DFT results

Crystal	Space group	Functional	Result
Ti2Cr2CN	Imma	MACE-MPA-0 (machine-learned potential)	cell volume per atom 10.6 Å³ per atom
C<sub>12</sub>H<sub>14</sub>CoF<sub>2</sub>N<sub>2</sub>O<sub>8</sub>	C2/m	r2SCAN+rVV10	elastic stiffness constant C<sub>11</sub> 36.9 GPa; elastic stiffness constant C<sub>12</sub> 13.5 GPa; elastic stiffness constant C<sub>13</sub> 29.8 GPa; elastic stiffness constant C<sub>22</sub> 25.9 GPa; elastic stiffness constant C<sub>23</sub> 13.2 GPa; elastic stiffness constant C<sub>33</sub> 54.7 GPa
PaTcSiH<sub>2</sub>	Cmcm	r2SCAN meta-GGA	NN Tc–H separation 1.77 Å; NN Pa–H separation 2.25 Å; NN Tc–Si separation 2.61 Å
orthorhombic Si<sub>2</sub>N<sub>2</sub>O (110) deposited on X<sub>1</sub>-La<sub>2</sub>SiO<sub>5</sub> (010)	-	r2SCAN+rVV10	separation work 1.73 J m⁻²; shortest nearest-neighbour distance across the interface 1.62 Å; interface dipole potential step ΔV 1.26 eV